DFT results

Y3Pd5Cu2 (P4/mbm) | r²SCAN | principal component of the electric field gradient at the copper site: -4.65 ×10²¹ V/m² | η$_{Q}$(Cu): 0.13 | magnitude of the Cu quadrupole coupling constant: 24.7 MHz | maximum copper nuclear quadrupole resonance (NQR) frequency: 12.4 MHz
FeCo$_{5}$O$_{12}$ (C2/m) | r2SCAN+U+rVV10 | principal component of the electric field gradient at the iron site: 2.63 ×10²¹ V/m² | η$_{Q}$(Fe): 0.00
Ni5GeSb (P4/mmm) | r²SCAN | principal component of the electric field gradient at the germanium site: 1.82 ×10²¹ V/m² | η$_{Q}$(Ge): 0.00 | magnitude of the Ge quadrupole coupling constant: 8.64 MHz | maximum germanium nuclear quadrupole resonance (NQR) frequency: 1.44 MHz | principal component of the electric field gradient at the antimony site: -1.63 ×10²¹ V/m² | η$_{Q}$(Sb): 0.00
CuScAs₂O₇ (C2) | r²SCAN | principal component of the electric field gradient at the copper site: 6.90 ×10²¹ V/m² | η$_{Q}$(Cu): 0.22 | magnitude of the Cu quadrupole coupling constant: 36.7 MHz | maximum copper nuclear quadrupole resonance (NQR) frequency: 18.5 MHz | principal component of the electric field gradient at the scandium site: 2.04 ×10²¹ V/m² | η$_{Q}$(Sc): 0.02
GaMgF$_{5}$ (P2$_{1}$2$_{1}$2$_{1}$) | r²SCAN | principal component of the electric field gradient at the magnesium site: -0.49 ×10²¹ V/m² | η$_{Q}$(Mg): 0.17 | magnitude of the Mg quadrupole coupling constant: 2.35 MHz | maximum magnesium nuclear quadrupole resonance (NQR) frequency: 0.701 MHz | principal component of the electric field gradient at the gallium site: -3.20 ×10²¹ V/m² | η$_{Q}$(Ga): 0.95
AgSb$_{6}$Te$_{10}$ (R$\bar{3}$m) | r2SCAN+rVV10 | principal component of the electric field gradient at the silver site: 0.37 ×10²¹ V/m² | η$_{Q}$(Ag): 0.00
C14H18F6N2O2 (P-1) | r2SCAN+rVV10 | principal component of the electric field gradient at the oxygen site: -14.8 ×10²¹ V/m² | η$_{Q}$(O): 0.24 | magnitude of the O quadrupole coupling constant: 9.16 MHz | maximum oxygen nuclear quadrupole resonance (NQR) frequency: 2.72 MHz | principal component of the electric field gradient at the nitrogen site: -7.75 ×10²¹ V/m² | η$_{Q}$(N): 0.10
EuCaNa$_{2}$F$_{8}$ (I$\bar{4}$m2) | r²SCAN | principal component of the electric field gradient at the calcium site: 0.95 ×10²¹ V/m² | η$_{Q}$(Ca): 0.12 | magnitude of the Ca quadrupole coupling constant: 0.940 MHz | maximum calcium nuclear quadrupole resonance (NQR) frequency: 0.201 MHz | principal component of the electric field gradient at the fluorine site: 7.73 ×10²¹ V/m² | η$_{Q}$(F): 0.14
Ga$_{2}$In$_{2}$Sc$_{5}$ (Cmce) | r²SCAN | principal component of the electric field gradient at the indium site: 14.0 ×10²¹ V/m² | η$_{Q}$(In): 0.33 | magnitude of the In quadrupole coupling constant: 261 MHz | maximum indium nuclear quadrupole resonance (NQR) frequency: 43.2 MHz | principal component of the electric field gradient at the gallium site: 2.65 ×10²¹ V/m² | η$_{Q}$(Ga): 0.84
Sr2Ca6IrPt (Fm-3m) | r²SCAN | principal component of the electric field gradient at the strontium site: 0.00 ×10²¹ V/m² | principal component of the electric field gradient at the calcium site: -4.68 ×10²¹ V/m² | η$_{Q}$(Ca): 0.00 | magnitude of the Ca quadrupole coupling constant: 4.62 MHz | maximum calcium nuclear quadrupole resonance (NQR) frequency: 0.990 MHz | principal component of the electric field gradient at the iridium site: 0.00 ×10²¹ V/m²
Ni(NH$_{2}$SO$_{3}$)$_{2}$·4H$_{2}$O (P$\bar{1}$) | r2SCAN+U+rVV10 | principal component of the electric field gradient at the nitrogen site: -6.59 ×10²¹ V/m² | η$_{Q}$(N): 0.60 | magnitude of the N quadrupole coupling constant: 3.26 MHz | maximum nitrogen nuclear quadrupole resonance (NQR) frequency: 2.93 MHz | principal component of the electric field gradient at the nickel site: 1.78 ×10²¹ V/m² | η$_{Q}$(Ni): 0.91
Fe$_{2}$Mn$_{2}$Cr$_{2}$GeSi (P$\bar{4}$m2) | r²SCAN | principal component of the electric field gradient at the manganese site: 1.97 ×10²¹ V/m² | η$_{Q}$(Mn): 0.49 | magnitude of the Mn quadrupole coupling constant: 15.7 MHz | maximum manganese nuclear quadrupole resonance (NQR) frequency: 4.52 MHz | principal component of the electric field gradient at the iron site: 6.14 ×10²¹ V/m² | η$_{Q}$(Fe): 0.28
KBaAg2Te4 (I4mm) | r2SCAN+rVV10 | principal component of the electric field gradient at the barium site: 2.27 ×10²¹ V/m² | η$_{Q}$(Ba): 0.00 | magnitude of the Ba quadrupole coupling constant: 12.9 MHz | maximum barium nuclear quadrupole resonance (NQR) frequency: 6.46 MHz
AlIn$_{2}$Au$_{4}$Ba (R$\bar{3}$m) | r²SCAN | principal component of the electric field gradient at the barium site: -2.87 ×10²¹ V/m² | η$_{Q}$(Ba): 0.00 | magnitude of the Ba quadrupole coupling constant: 16.4 MHz | maximum barium nuclear quadrupole resonance (NQR) frequency: 8.18 MHz | principal component of the electric field gradient at the indium site: 5.40 ×10²¹ V/m² | η$_{Q}$(In): 0.00
Bi$_{5}$Ca$_{8}$Te (I$\bar{4}$) | r2SCAN+rVV10 | principal component of the electric field gradient at the tellurium site: 4.94 ×10²¹ V/m² | η$_{Q}$(Te): 0.00
InRh$_{8}$Ca$_{3}$ (R3m) | r²SCAN | principal component of the electric field gradient at the indium site: -0.45 ×10²¹ V/m² | η$_{Q}$(In): 0.00 | magnitude of the In quadrupole coupling constant: 8.34 MHz | maximum indium nuclear quadrupole resonance (NQR) frequency: 1.39 MHz